compound, space group, method, result
Cu₉S₅, #166, r2SCAN+rVV10, magnetic moment 0.00 μB per formula unit
Y₂ScZrO₅N, #1, r2SCAN, net moment 0.00 μB/formula unit